Calculated properties

With r2SCAN+rVV10, we obtain for La4Sb2AsSe (space group P2/m) a principal EFG component V_zz at the As site of -1.08 ×10²¹ V/m², a (V_xx − V_yy)/V_zz at the As site of 0.92, a magnitude of the As quadrupole coupling constant of 8.11 MHz, a highest-frequency As NQR line of 4.59 MHz, a principal EFG component V_zz at the Se site of -1.66 ×10²¹ V/m² and a (V_xx − V_yy)/V_zz at the Se site of 0.83.
With r2SCAN meta-GGA, we obtain for Dy3Sc2S7 (space group C2/m) a principal EFG component V_zz at the Sc site of -0.49 ×10²¹ V/m², a (V_xx − V_yy)/V_zz at the Sc site of 0.02, a magnitude of the Sc quadrupole coupling constant of 2.63 MHz and a highest-frequency Sc NQR line of 0.563 MHz.
Calculations on CoO6RuY2 (space group P21/c) with r2SCAN+U yield a principal EFG component V_zz at the Ru site of 13.1 ×10²¹ V/m², a (V_xx − V_yy)/V_zz at the Ru site of 0.31, a magnitude of the Ru quadrupole coupling constant of 146 MHz and a highest-frequency Ru NQR line of 43.0 MHz.
With r2SCAN meta-GGA, we obtain for V2Ni8Pt (space group C2/m) a principal EFG component V_zz at the V site of 0.55 ×10²¹ V/m², a (V_xx − V_yy)/V_zz at the V site of 0.67, a magnitude of the V quadrupole coupling constant of 0.694 MHz and a highest-frequency V NQR line of 0.142 MHz.
With r2SCAN+rVV10, we obtain for K2AgIrBr6 (space group R-3) a principal EFG component V_zz at the Br site of 43.1 ×10²¹ V/m², a (V_xx − V_yy)/V_zz at the Br site of 0.06, a magnitude of the Br quadrupole coupling constant of 322 MHz and a highest-frequency Br NQR line of 161 MHz.
Calculations on FeMg2Pt9 (space group P4/mmm) with r2SCAN meta-GGA yield a principal EFG component V_zz at the Mg site of 0.05 ×10²¹ V/m², a (V_xx − V_yy)/V_zz at the Mg site of 0.00, a magnitude of the Mg quadrupole coupling constant of 0.226 MHz, a highest-frequency Mg NQR line of 0.068 MHz and a (V_xx − V_yy)/V_zz at the Fe site of 0.00.
Calculations on Nb2RuZr (space group Immm) with r2SCAN meta-GGA yield a principal EFG component V_zz at the Zr site of -3.81 ×10²¹ V/m², a (V_xx − V_yy)/V_zz at the Zr site of 0.88, a magnitude of the Zr quadrupole coupling constant of 16.2 MHz, a highest-frequency Zr NQR line of 4.38 MHz, a principal EFG component V_zz at the Nb site of -3.29 ×10²¹ V/m² and a (V_xx − V_yy)/V_zz at the Nb site of 0.06.
Calculations on BrI5Sr3 (space group P2/m) with r2SCAN+rVV10 yield a principal EFG component V_zz at the Br site of -9.24 ×10²¹ V/m², a (V_xx − V_yy)/V_zz at the Br site of 0.17, a magnitude of the Br quadrupole coupling constant of 69.0 MHz and a highest-frequency Br NQR line of 34.7 MHz.
Calculations on Ca5Zn2 (space group C2/c) with r2SCAN meta-GGA yield a principal EFG component V_zz at the Zn site of -2.07 ×10²¹ V/m², a magnitude of the Zn quadrupole coupling constant of 6.10 MHz and a highest-frequency Zn NQR line of 1.65 MHz.
Calculations on AgAuZn6 (space group R-3) with r2SCAN meta-GGA yield a principal EFG component V_zz at the Ag site of 7.40 ×10²¹ V/m², a (V_xx − V_yy)/V_zz at the Ag site of 0.02, a principal EFG component V_zz at the Zn site of 3.38 ×10²¹ V/m², a (V_xx − V_yy)/V_zz at the Zn site of 0.99, a magnitude of the Zn quadrupole coupling constant of 9.98 MHz and a highest-frequency Zn NQR line of 2.64 MHz.
Calculations on AgSbSe2 (space group C2/c) with r2SCAN meta-GGA yield a principal EFG component V_zz at the Ag site of -1.86 ×10²¹ V/m², a (V_xx − V_yy)/V_zz at the Ag site of 0.99, a principal EFG component V_zz at the Sb site of -15.4 ×10²¹ V/m², a (V_xx − V_yy)/V_zz at the Sb site of 0.67, a magnitude of the Sb quadrupole coupling constant of 202 MHz and a highest-frequency Sb NQR line of 56.4 MHz.
With r2SCAN meta-GGA, we obtain for Sc5Ir6Ga (space group Immm) a principal EFG component V_zz at the Ga site of -0.53 ×10²¹ V/m², a (V_xx − V_yy)/V_zz at the Ga site of 0.41, a magnitude of the Ga quadrupole coupling constant of 2.20 MHz and a highest-frequency Ga NQR line of 1.13 MHz.